[PET-OMat-S (machine-learned potential)] tetragonal ScCoSi [P4/nmm, tetragonal]: minimum optical phonon frequency ω_min at the Γ point (imaginary modes negative) = 176.5 cm-1